Computed values

Sr2Lu4ZnO9 (space group C2/m, no. 12) | r2SCAN | calculated density: 8.20 g cm⁻³ | decomposition energy (negative if stable): 46 meV atom⁻¹ | cohesive energy per atom: 6.33 eV/atom
CaCN2 (calcium cyanamide) (space group R-3m, no. 166) | PBE (remark: doubtful: it includes the strain energy of another functional's geometry) | enthalpy of formation: -0.90 eV/atom [measured: formation enthalpy -84 kcal/mol, or -0.911 eV/atom (298 K)]